First-principles data

[r2SCAN] SrMoO4 in C2/m, no. 12: electron effective mass m* = 2.20 mₑ
[r2SCAN+rVV10] K10O3I4 in I4/mmm, no. 139: electron effective mass m* = 0.36 mₑ
[r2SCAN] Cs3SbCl2F6 in C2/m: electron effective mass m* = 1.30 mₑ
[mBJ] B5PAs2Sb2 in Imm2, no. 44: electron effective mass m* = 0.38 mₑ